Simulation summary

Task: estimate the vdW-DF3-opt2 result for K4Si23 (Pm-3n).
Answer: unit cell volume (54 atoms) 1090 Å³

Task: estimate the r2SCAN+rVV10 result for Rb2MgHgCdTe4 (I222, no. 23).
Answer: unit cell volume 1289 Å³ and number of formula units Z 4

Task: estimate the r2SCAN+D3(BJ) result for Pt3TeS3Se2 (P3m1, no. 156).
Answer: conventional cell volume 180.4 Å³, number of formula units Z 1 and volume per atom 20.05 Å³

Q: What does DFT-PBEsol give for 2H-YCuO2 (P63/mmc)?
A: The unit cell volume is 120.5 Å³ and the number of formula units Z is 2.

Task: estimate the SevenNet-l3i5 (machine-learned potential) result for CaCuOTe (Pmmm, no. 47).
Answer: volume of the conventional unit cell 89.82 Å³ and number of formula units Z 1

Task: estimate the DFT-r2SCAN result for Ba3HfF10 (Cmcm, no. 63).
Answer: unit cell volume (Z = 4) 887.6 Å³ and volume per atom 15.85 Å³

Q: What does DFT-r2SCAN give for Ag2ZrGa (Pmm2, no. 25)?
A: The unit cell volume is 293.6 Å³ and the number of atoms in the cell is 16.

Q: What does r2SCAN+rVV10 give for CaY14HfON15 (P4/mmm)?
A: The cell volume V (Z = 1) is 457.6 Å³.

Q: What does DFT-r2SCAN give for Hf4IrSi (P4/mcc)?
A: The unit cell volume is 230.5 Å³ and the number of formula units Z is 2.

Task: estimate the mBEEF result for IrF3 (R-3c).
Answer: cell volume V (hexagonal axes) 297.0 Å³ and number of atoms in the cell 24

Q: What does DFT-HSE06 give for K2ThCu2S4 (C2/m, no. 12)?
A: The unit cell volume (18 atoms) is 421.1 Å³ and the volume per atom is 23.40 Å³.

Task: estimate the LAK result for RuIr (P-6m2, no. 187).
Answer: cell volume V (Z = 1) 28.66 Å³

Q: What does r2SCAN+rVV10 give for SmBrClF (R3m)?
A: The cell volume V (hexagonal axes) is 281.4 Å³ and the number of atoms in the cell is 12.

Task: estimate the PET-OMat-S (machine-learned potential) result for NaLuTe2 (P-3m1).
Answer: unit cell volume 125.8 Å³ and number of formula units Z 1

Task: estimate the DFT-r2SCAN result for MgSnSb2 (P-4m2, no. 115).
Answer: conventional cell volume 138.7 Å³ and number of formula units Z 1

Task: estimate the PET-OMAD-S (machine-learned potential) result for hcp Y (P63/mmc).
Answer: unit cell volume 62.65 Å³, number of atoms in the cell 2 and volume per atom 31.33 Å³

Q: What does DFT-r2SCAN give for Ti3Po2O10 (C2/c)?
A: The unit cell volume is 720.6 Å³, the number of formula units Z is 4 and the volume per atom is 12.01 Å³.

Task: estimate the PBE+D3(BJ) result for In2Te3 (R-3m, no. 166).
Answer: volume of the conventional unit cell (hexagonal axes, Z = 3) 445.1 Å³

Q: What does DFT (LDA) give for MnAlSn (I4mm, no. 107)?
A: The conventional cell volume (Z = 2) is 87.30 Å³.

Task: estimate the DFT-r2SCAN result for RuSi4P4 (Cc).
Answer: cell volume (Z = 4) 607.3 Å³

Q: What does PET-OMat-S (machine-learned potential) give for In7AlAs8 (P-42m)?
A: The volume of the conventional unit cell is 460.8 Å³ and the number of formula units Z is 1.

Task: estimate the DFT (LDA) result for TiWO5 (I4mm).
Answer: unit cell volume (14 atoms) 238.0 Å³

Q: What does rev-vdW-DF2 give for CdSnSe2 (P4mm, no. 99)?
A: The unit-cell volume is 108.4 Å³ and the number of formula units Z is 1.

Task: estimate the r2SCAN+rVV10 result for Ag3Te2S (Cmcm, no. 63).
Answer: conventional cell volume (Z = 4) 634.6 Å³ and volume per atom 26.44 Å³

Task: estimate the DFT-PBEsol result for Y2Re2AlSb (Amm2).
Answer: cell volume (Z = 2) 245.5 Å³

Q: What does PET-OMat-S (machine-learned potential) give for Na2ZnBr4 (Cmmm)?
A: The unit-cell volume (Z = 2) is 412.7 Å³.

Task: estimate the DFT-r2SCAN result for antifluorite Li2O.
Answer: cell volume V 95.18 Å³ and number of atoms in the cell 12

Q: What does r2SCAN+rVV10 give for In(OH)2F (Cc, no. 9)?
A: The volume of the unit cell (Z = 4) is 235.7 Å³ and the volume per atom is 9.820 Å³.

Task: estimate the TM result for Cs2K2BeAs2 (R-3m, no. 166).
Answer: volume of the unit cell (hexagonal axes, 21 atoms) 795.3 Å³ and volume per atom 37.87 Å³

Q: What does DFT-HSE06 give for KBiSTe (R3m, no. 160)?
A: The volume of the unit cell (hexagonal axes) is 382.5 Å³ and the number of formula units Z is 3.

Task: estimate the WC result for TiSi2O6 (C2, no. 5).
Answer: unit cell volume (Z = 2) 244.1 Å³ and volume per atom 13.56 Å³

Task: estimate the WC result for MgTe (P63mc, no. 186).
Answer: unit cell volume 272.0 Å³, number of formula units Z 4 and volume per atom 34.00 Å³